DFT results

With SevenNet-0 (machine-learned potential), we obtain for shandite-type In2Ni3Se2 (at p = 8 GPa) a lowest optical-branch frequency at the BZ center (negative for an imaginary mode) of 54.17 cm-1.
Calculations on AgCrPd2 in P4/mmm with DFT-r2SCAN yield an average QTAIM charge of Cr of 0.94 e, an average QTAIM charge of Pd of -0.43 e and an average QTAIM charge of Ag of -0.08 e.
With DFT-r2SCAN, we obtain for FePt7Cu4 in C2/m a PDOS(EF) of iron 3d orbitals per eV per atom of Fe of 0.47, a PDOS(EF) of platinum 5d orbitals per eV per atom of Pt of 0.57 and a PDOS(EF) of copper 3d orbitals per eV per atom of Cu of 0.19.
Calculations on the (01-18) surface plane of C4Hf2MoTa in R-3m with the study of adsorption in HSE06 (starting from r2SCAN's structures) yield a DFT-HSE06 adsorption energy of atomic hydrogen of -0.31 eV, a DFT-HSE06 adsorption energy of atomic nitrogen of -0.43 eV and a HSE06 adsorption energy of H relative to that of N of 0.12 eV.
Calculations on In4S2Se3 in C2/m with r2SCAN+rVV10 yield an average on-site IFC (In) of 84 N/m, an average on-site IFC (Se) of 75 N/m and an average on-site IFC (S) of 88 N/m.
With HSE06+D3, we obtain for carbon dioxide-III in Cmce (biaxially strained by +2.25% in the (010) plane) a cell parameter a of 5.706 angstrom, a unit cell dimension b of 4.892 angstrom, a lattice constant c of 6.711 angstrom, a mass density of 1.561 g cm⁻³, a mean nearest-neighbour distance of 1.162 angstrom and a shortest C–neighbor distance in the first coordination shell of 1.162 angstrom. As measured, unstrained CO2 (cubic, Pa-3) has a density of 1.56 g/cm³ (194 K).
With GW (G0W0@r2SCAN), we obtain for Au2BaO8Sr4 in I4/mmm a calculated band gap of 3.4 eV.
Calculations on InLaMg2Pt in I4mm with DFT-r2SCAN yield a Mg NQCC (absolute value) of 3.94 MHz, a highest-frequency Mg NQR line of 1.11 MHz, an In-site Vzz of -10.2 ×10²¹ V/m², an EFG asymmetry parameter η at the In site of 0.00, an In NQCC (absolute value) of 190 MHz and a highest-frequency In NQR line of 31.7 MHz.
Calculations on Li replacing Cd in Cd3S2Se in Fdd2 (at (0.01, 0.42, 0.51) on the 16b Wyckoff position) with r2SCAN+rVV10 with HSE06 band edges (remark: further charges may be stable) yield a trap level Et − Ev (0/-) of 0.28 eV and a trap depth Ec − Et (0/-) of 1.62 eV.
Calculations on Ga4ScZr in P6/mmm with DFT (LDA) yield a formation enthalpy of -0.6 eV/atom.
Calculations on electrons in Y11Nb3O24 in P1 with HSE06 with spin–orbit coupling (remark: The electrons are so heavy that they may hop rather than move in bands, which the calculation assumes) yield a Seebeck coefficient S at T = 900 K and doping concentration 1e+18 cm⁻³ of -758 uV/K, a Seebeck coefficient S at T = 900 K and doping concentration 1e+19 cm⁻³ of -559 uV/K, a Seebeck coefficient S at T = 900 K and doping concentration 1e+20 cm⁻³ of -360 uV/K and a Seebeck coefficient S at T = 900 K and doping concentration 1e+21 cm⁻³ of -158 uV/K.
With rev-vdW-DF2, we obtain for a 2D form of ordered HfS1.5Se0.5 in P-3m1 (1 monolayer) a cleaving energy of 0.3 J m⁻².
Calculations on C2Sc in C2/m with DFT-PBEsol yield an average volume per atom of 11 Å³ per atom.
Calculations on LaGaTiO5 in C2/c with DFT-r2SCAN yield a La-site Vzz of 26.5 ×10²¹ V/m², an EFG asymmetry parameter η at the La site of 0.05, a La NQCC (absolute value) of 132 MHz, a highest-frequency La NQR line of 28.3 MHz, a Ga-site Vzz of 3.04 ×10²¹ V/m² and an EFG asymmetry parameter η at the Ga site of 0.06.
With DFT-HSE06, we obtain for Cl2O2Pu in Pnma a calculated band gap of 2.4 eV.
With r2SCAN with spin–orbit coupling, we obtain for Bi3SbTe6 in R-3m (remark: The undoped crystal's own electrons and holes change the coefficient by 10 μV/K or more up to 10¹⁹ per cm³ at 300 K, up to 10²⁰ at 600 K and up to 10²⁰ at 900 K, and the second set's often at heavier doping and lower temperature too. Those values hang on the gap, and on giving electrons and holes the same relaxation time. r2SCAN usually makes a gap too narrow. HSE06 gives these bands a gap of 0.12 eV) an intrinsic σ/τ along the a axis at 300 K of 0.73 ×10¹⁸ per Ω m s, an intrinsic σ/τ along the a axis at 600 K of 4.6 ×10¹⁸ per Ω m s, an intrinsic σ/τ along the a axis at 900 K of 9.8 ×10¹⁸ per Ω m s, a ratio of c-axis electrical conductivity to relaxation time at 300 K without doping of 0.21 ×10¹⁸ per Ω m s, a ratio of c-axis electrical conductivity to relaxation time at 600 K without doping of 1.2 ×10¹⁸ per Ω m s and a ratio of c-axis electrical conductivity to relaxation time at 900 K without doping of 2.7 ×10¹⁸ per Ω m s.
With PET-MAD-S 1.6 (machine-learned potential), we obtain for LiSe2Y in P3m1 a second-order elastic constant C44 of 4.34 GPa and a Poisson's ratio (Hill) of 0.332.
With DFT-r2SCAN, we obtain for Li4PbTl3 in I4/mmm a DOS at EF with SOC of 0.22 per eV per atom.
With HSE03, we obtain for La2Ni4Sb2CN in C2/m an average volume per atom of 16 Å³ per atom.
Calculations on Cu12O16P3Pd in Cm with DFT-r2SCAN yield an average volume per atom of 12 Å³ per atom.
Calculations on FO12Se4Y3 in P63 with r2SCAN shifted to the HSE06 gap yield an ordinary-ray index of refraction at a wavelength of 589 nm of 1.80 and a c-axis refractive index at 589 nm of 1.83.
With DFT-r2SCAN, we obtain for LaRuSi in P4/nmm a Tc (μ* = 0.10) of 1.6 K and a Tc (μ* = 0.16) of 0.50 K.
With SevenNet-l3i5 (machine-learned potential), we obtain for a neutral Ca-on-La antisite defect in CaInLa2O in P4/mmm (supercell size: 30 atoms, reference: pure elements) a defect formation energy of 0.0 eV.
With DFT-PBEsol, we obtain for PtSc3 in Cmcm an average DOS within approximately ±0.2 eV of the Fermi level of 1.468 states/eV per atom.